First-principles data

Q: What does r2SCAN give for Zn2HgRb3F9 [P-3m1]?
A: The ab-plane effective electron mass is 0.50 m_e and the electron effective mass along the c axis is 0.58 m_e.